Computed values

In4Sn3O12 (P1), (01-1) surface, ending in 2 O over O, O and O, from the bulk band edges / DFT-r2SCAN / surface electron affinity (EA): 5.54 eV
Li2Ta4O11 (R-3c), (01-12) surface, ending in half a plane of Li over O, from the bulk band edges / DFT-HSE06 / surface electron affinity (EA): 4.40 eV
Ba2MgBi2(100) surface (Cmc2_1), Ba2MgBi2 termination above Ba2MgBi2, from the bulk band edges / r2SCAN+rVV10 / surface electron affinity (EA): 2.83 eV
Rb3Li2I5 (Immm), (010) surface, 12.2 Å film / DFT-PBEsol / surface electron affinity (EA): 2.01 eV
HgCd2Te3(33-1) surface (Cc), HgCd2Te3 termination above HgCd2Te3, from the bulk band edges / r2SCAN+rVV10 / surface electron affinity (EA): 4.75 eV
GdNbO4(010) surface (C2/c), 2 O termination above Gd, from the bulk band edges / DFT-r2SCAN / surface electron affinity (EA): 3.42 eV
ordered Cd0.2Zn0.8Se0.8S0.2(010) surface (Imm2), Zn termination above Se, Se, Zn and CdS, from the bulk band edges / DFT-HSE06 / surface electron affinity (EA): 4.04 eV
Rb3BiSe3(100) surface (P2_13), Se termination above Rb, from the bulk band edges / DFT-HSE06 / surface electron affinity (EA): 1.75 eV
MgS (P63mc), (10-10) surface, 3.5 Å film / r2SCAN+D3(BJ) / surface electron affinity (EA): 3.31 eV
fluorite-type RaF2(311) surface, film thickness 9.5 Å / DFT-PBEsol / surface electron affinity (EA): 1.29 eV
Ba2MgF6, (100) film, ≈8-Å-thick layer with the outermost F substituted by Br, indices in the ordered crystal's lattice basis / DFT (LDA) / electron affinity (EA): 1.92 eV
CaCO3 (P-1), (-111) surface, ending in 2 O over O, from the bulk band edges / DFT-r2SCAN / surface electron affinity (EA): 0.71 eV